According to DFT-r2SCAN, a monoclinic InV3O9(100) slab (C2/c) (half a plane of In termination above O) has an occupied surface-state energy relative to the VBM of 0.41 eV and an isotropic surface stress f (tensile positive) of -0.4 N/m.

At the PBE0 level, monoclinic Sr2Si3O8 (P21/c) shows a heat of formation of -3.06 eV atom⁻¹.

At the DFT-r2SCAN level, SmScO3 (Pnma) shows a Sm 5d electron count per atom (filled states) of 1.2, a barycentre of the filled part of the Sm 5d band referenced to the valence band edge E_v of -2.17 eV, a Sc 3d electron count per atom (filled states) of 1.2, a barycentre of the filled part of the Sc 3d band referenced to the valence band edge E_v of -2.18 eV, an O 2p electron count per atom (filled states) of 4.9 and a barycentre of the filled part of the O 2p band referenced to the valence band edge E_v of -1.58 eV.

According to DFT-PBEsol, monoclinic Mg2Cd2STe3 (Cm) (-3.6% biaxial strain in the (001) plane) has a lowest optical-branch frequency at the BZ center (negative for an imaginary mode) of 25.53 cm-1.

At the HISS level, LiNbOsSn (F-43m) shows a calculated smallest valence-to-conduction band gap at the same k-point of 2.096 eV and a directionally averaged hole effective mass (harmonic mean) of 0.430 mₑ.

At the DFT-r2SCAN level, orthorhombic Ni3S2 (Cmcm) shows a mean Bader charge on nickel atoms of 0.48 e and a mean Bader charge on sulfur atoms of -0.72 e.

According to r²SCAN+rVV10 with HSE06 band edges, the La-terminated La2SiO5(010) (X1 oxyorthosilicate type)–Rh(001) interface has an electron injection barrier of 2.91 eV.

At the DFT-r2SCAN level, AuPO4 (C2/c) shows a Froehlich coupling parameter of the electron polaron of 2.60 and an effective longitudinal optical phonon frequency of 87 meV.

According to DFT-r2SCAN, hexagonal Sc3Zn4Si2 (P-62m) has a B_0 of 102 GPa.

At the r²SCAN+rVV10 level, KSbSeS (C2) shows a K 3p electron count per atom (filled states) of 6.0, a barycentre of the filled part of the K 3p band referenced to the valence band edge E_v of -13.23 eV, a Sb 5s electron count per atom (filled states) of 1.8, a barycentre of the filled part of the Sb 5s band referenced to the valence band edge E_v of -8.37 eV, a Sb 5p electron count per atom (filled states) of 2.5 and a Se 4p electron count per atom (filled states) of 4.7.

According to r²SCAN+rVV10, rhombohedral K2AgEuCl6 (R-3m) has a μ_Ag of -0.14 μB, a μ_Eu of 6.27 μB and a μ_Cl of -0.04 μB.

According to PBEsol+DMFT, rhombohedral MnSe2 (R-3m) has a largest lasting magnetic moment of any d shell in the paramagnetic regime of 2.945 μB and a largest equal-time local magnetic moment of any d shell of 3.221 μB.

According to PET-OMAD-S (machine-learned potential), rhombohedral BaZnO2 (R-3m) (at 3 GPa) has an orientation-averaged phonon thermal conductivity at room temperature of 6.177 W m-1 K-1, a lattice contribution to the thermal conductivity normal to the c axis at room temperature of 5.759 W m-1 K-1, a κ_ph ∥ c at room temperature of 7.011 W m-1 K-1 and a direction-averaged lattice contribution to the thermal conductivity at room temperature with every element isotopically pure of 6.220 W m-1 K-1.

According to DFT-r2SCAN, tetragonal V4Mn5Ru (P4/mmm) has a shear modulus of 76.2 GPa, a Young modulus of 186 GPa, a Poisson's ratio σ of 0.22, a mass per unit volume of 7.20 g cm⁻³, a B of 110 GPa and a universal anisotropy of 0.09.

At the DFT-r2SCAN level, orthorhombic Pd3PtAg4 (C222) shows a mass per unit volume of 12.25 g cm⁻³, an average distance from each atom to its closest neighbor of 2.814 Å, an a of 5.678 Å, a unit-cell edge length b of 7.962 Å, a cell length c of 5.673 Å and an average distance from Pd to its 12 nearest neighbors of 2.831 Å.

At the DFT-r2SCAN level, triclinic Ti3NbIr (P-1) shows an imaginary part of the interband dielectric function at 3 eV of 18 and an imaginary part of the interband dielectric function at 5 eV of 11.